r²SCAN+rVV10 run on P21/c Pt5Se4(10-2) on Pnma Fe3C(010) finished: work of separation = 2.60 J/m², shortest distance across = 2.36 Å, contact potential = 0.88 eV
DFT-PBEsol run on Na3SrCa2AsSb2 (Amm2) finished: energy of formation = -0.82 eV/atom
r²SCAN with HSE06 band edges run on thortveitite-type scandium pyrosilicate, Co-for-Sc substitution finished: emission width at 300 K (electron capture at charge 0) = 0.70 eV
DFT-r2SCAN run on TaNi6Ga (No. 123), Nb-for-Ta substitution, 1 of 4 replaced (remark: doubtful: the average over energy may be far from the value at the Fermi level itself, and can even change the other way) finished: density of states within about 0.4 eV of the Fermi level = 0.429 states/eV per atom